| Compound | Space group | Method | Width of hyperbolic range [eV] | Mean interband ε2 from 800 to 2500 nm |
|---|---|---|---|---|
| monoclinic In1 Pt2 Sn1 Sr1 | P21/m, No. 11 | DFT-r2SCAN | 0.00 | 39 |
| BaRhP | Cmce | DFT-r2SCAN | 0.00 | 16 |